r2SCAN+U+rVV10 predicts that Rb2MoIBr5 [#107] has a conduction-band density-of-states effective mass of 2.2 m0, an effective density of states in the conduction band at room temperature of 8e+19 per cm³, a separation between the lowest conduction band and the next one of the same spin of 1.30 eV, a hole mass of 1.4 m0, a mh* (DOS) of 2.8 m0 and a VB effective density of states at room temperature of 1.2e+20 per cm³.